Calculated properties

According to r²SCAN with HSE06 band edges, an In-site vacancy in Bi3In5S12 (C2/m) (Wyckoff position 2c at (0, 0, 0.5)) (remark: further charges may be stable) has a (3-/+) level relative to the valence band maximum of 0.68 eV and a (3-/+) level's depth below the conduction band minimum of 1.40 eV.

According to HSE, Sm replacing Ag in Ag5(PO4)Se (P4/nmm) (Wyckoff position 2c at (0.25, 0.25, 0.03)) (remark: further charges may be stable; 4f levels left out) has a (+/2+) level relative to the valence band maximum of 1.26 eV, a (+/2+) level's depth below the conduction band minimum of 0.09 eV, a (0/+) level relative to the valence band maximum of 1.33 eV and a (0/+) level's depth below the conduction band minimum of 0.02 eV.